Calculated properties

We ran optB86b-vdW on orthorhombic RaAu2Cl6 in Immm, No. 71 and found that its unit cell volume (18 atoms) is 502.1 Å³.
We ran r2SCAN+U on triclinic Np3CmO8 in P-1, No. 2 and found that its unit cell volume is 321.8 Å³, its number of atoms in the cell is 24 and its volume per atom is 13.41 Å³.
When orthorhombic CsSrInTe3 in Cmcm, No. 63 is calculated with DFT-PBE, the unit cell volume (Z = 4) is 1066 Å³ and the volume per atom is 44.41 Å³.
We ran DFT (r2SCAN) on monoclinic ordered In0.625Ga0.375Sb in C2/m, No. 12 and found that its unit cell volume is 847.0 Å³ and its number of atoms in the cell is 32.
We ran DFT-PBEsol on Pb4SSe3 in R-3m and found that its unit cell volume (hexagonal axes, 24 atoms) is 664.9 Å³.
We ran r2SCAN+rVV10 on Pr2RuI2 in P-3m1 and found that its unit cell volume is 169.4 Å³, its number of atoms in the cell is 5 and its volume per atom is 33.89 Å³.
We ran DFT (r2SCAN) on tetragonal YAuIn2 in P4/mmm, No. 123 and found that its unit cell volume is 90.76 Å³, its number of formula units Z is 1 and its volume per atom is 22.69 Å³.
When monoclinic Cu3InO6 in C2/m, No. 12 is calculated with DFT (r2SCAN), the unit cell volume (140 atoms) is 1600 Å³.